rVV10 run on YSeI (Pmmn, #59) finished: unit cell volume (6 atoms) = 210.6 Å³, volume per atom = 35.09 Å³
r²SCAN+rVV10 run on C12H12B2F4N4O (P21, #4) finished: cell volume V = 656.6 Å³, number of formula units Z = 2
HSE06 run on MgInAsSe (R3m, #160) finished: unit-cell volume (hexagonal axes, 12 atoms) = 331.4 Å³
PET-OMat-S (machine-learned potential) run on KEuNi2As2 (P-3m1, #164) finished: unit-cell volume = 133.5 Å³, number of atoms in the cell = 6, volume per atom = 22.24 Å³